Within OFR2, Ni2PdIn (No. 123) (remark: another spin order may be lower) is found to have a magnetic moment of 0.71 μB/formula unit.

Mn3NiPd2 (No. 123) was studied in GGA-PBE, where its total spin moment equals 0.00 μB/formula unit.

Co5Ti (No. 38) was studied in LDA (remark: another spin order may be lower), where its magnetic moment equals 4.62 μB/formula unit.

Within r2SCAN+rVV10, Sr2LaInSe4 (Cmmm) is found to have a total spin moment of 0.00 μB per formula unit.

Within HSE, Mn3Sn (No. 194) (remark: other calculations of this phase find no net moment) is found to have a magnetic moment of 10.55 μB/formula unit.

Within r²SCAN, Rh6Pb2B (No. 225) is found to have a net magnetic moment of 0.00 μB/formula unit.

Ba6Mo3O14 (No. 143) was studied in r2SCANh, where its total spin moment equals 0.00 μB per formula unit.

Within r2SCAN+U, CeCr3Re4O12 (No. 204) (remark: the magnetic order is undecided) is found to have a total spin moment per formula unit of 4.86 μB.

PoS (polonium monosulfide) (No. 131) was studied in r2SCAN+rVV10, where its magnetic moment equals 0.00 μB/formula unit.

NdBi2O4Cl (No. 123) was studied in r²SCAN (remark: other calculations of this phase find no net moment), where its total magnetization equals 3.00 μB per formula unit.

Ni2ZrGe (No. 194) was studied in r²SCAN (remark: the magnetic order is undecided), where its total magnetic moment per formula unit equals 0.27 μB.

YbMgSc2O5 (No. 63) was studied in GGA-PBE, where its total magnetic moment equals 0.00 μB per formula unit.

Within r2SCAN+rVV10, CuSnO3 (copper stannate) (No. 148) (remark: another spin order may be lower) is found to have a total magnetization of 1.0 μB per formula unit.

Tb3Be2Ge4 (No. 12) was studied in r²SCAN (remark: 4f moments left out), where its total spin moment equals 0.00 μB per formula unit.

Within r²SCAN, Sr2SmMgN3 (No. 12) (remark: 4f moments left out) is found to have a total magnetic moment of 0.00 μB/formula unit.

Within r²SCAN, Mn2NiAl3 (No. 164) is found to have a total magnetization of 6.49 μB per formula unit.

Within r²SCAN, inverse perovskite Sc3InN is found to have a net magnetic moment of 0.00 μB/formula unit.

Within r²SCAN, Ce5AmN6 (No. 12) is found to have a total spin moment of 0.00 μB/formula unit.

TiYO3 (No. 156) was studied in GGA-PBE (remark: another spin order may be lower), where its total spin moment per formula unit equals 1.00 μB.

Ba5As3O (No. 140) was studied in r²SCAN, where its magnetic moment equals 0.00 μB/formula unit.

Within HSE06+D3, TlBiO2 (No. 99) is found to have a total magnetic moment of 0.00 μB per formula unit.

L12 Fe3Ga was studied in r2SCAN+SOC, where its magnetic moment equals 7.27 μB per formula unit.

KYbSiS4 (No. 4) was studied in HSE (remark: in its own antiferromagnetic order), where its magnetic moment equals 0.00 μB per formula unit.

RaGe3 (No. 166) was studied in r²SCAN, where its net moment per formula unit equals 0.00 μB.

Pd4Cu5 (No. 71) was studied in r²SCAN, where its magnetic moment equals 0.00 μB/formula unit.

Within r²SCAN, Ti2MoB4 (No. 25) is found to have a magnetic moment of 0.00 μB/formula unit.

Within r²SCAN, Na2CdS2 (No. 142) is found to have a total spin moment of 0.00 μB per formula unit.

Sr24Ca7PtO32 (Amm2) was studied in PBE0, where its total magnetization equals 0.00 μB per formula unit.

Within r²SCAN, Li4FeSb2 (P4/nmm) is found to have a total magnetic moment of 0.00 μB per formula unit.

ErNi2Al3 (No. 191) was studied in r²SCAN (remark: 4f moments left out), where its magnetic moment per formula unit equals 0.00 μB.

Li2CrF6 (P42/mnm) was studied in r2SCAN+U (remark: the magnetic order is undecided), where its magnetic moment per formula unit equals 2.00 μB.

PbB2O4 (lead metaborate) (No. 40) was studied in r²SCAN, where its total magnetic moment equals 0.00 μB/formula unit.